DFT results

## monoclinic In2AlGaNAs3 (space group Cm)
GGA-PBEsol results
lowest optical-branch frequency at the BZ center (negative for an imaginary mode): 64.14 cm⁻¹

## hexagonal LaRu3B2(0001) (space group P6/mmm), terminated by a half-occupied layer of Ru, with LaB2 beneath
r²SCAN results
specific surface energy: 2.21 J/m^2

## monoclinic Ge2TeSe(010) (space group Pm), terminated by a half-occupied layer of GeSe, with GeTe beneath
r2SCAN+rVV10 results
specific surface energy: 0.41 J/m^2

## P6_3mc GaN (11-20)/Pnna BiTaO4 (010) interface
r2SCAN+rVV10 results
work of separation: 1.16 J/m^2
shortest nearest-neighbor distance across the interface: 1.99 Å
potential step due to the interface dipole: 2.13 eV

## orthorhombic Sr3SiO (space group Imma), hole transport
HSE06 + SOC results
300 K Seebeck coefficient when doped to 1e+18 carriers per cubic centimeter: 363 μV/K
300 K Seebeck coefficient when doped to 1e+19 carriers per cubic centimeter: 201 μV/K
300 K Seebeck coefficient when doped to 1e+20 carriers per cubic centimeter: 86 μV/K
300 K Seebeck coefficient when doped to 1e+21 carriers per cubic centimeter: 23 μV/K

## LiGeF3 (space group R-3)
r2SCAN+rVV10 results
theoretical E_g: 3.73 eV

## orthorhombic palladium iodate (space group Pbca)
optB88-vdW results
theoretical smallest valence-to-conduction band separation at the same k-point: 1.15 eV

## tetragonal Nb4MnRu3 (space group P4/mmm)
r²SCAN results
heat of formation: -0.17 eV atom⁻¹